First-principles data

1. Sn2TiO4 [P42/mbc, No. 135]: r2SCAN with independent particles and HSE06's gap maximum theoretical power conversion efficiency (PCE) of a solar absorber layer 30 nm thick 4.2 %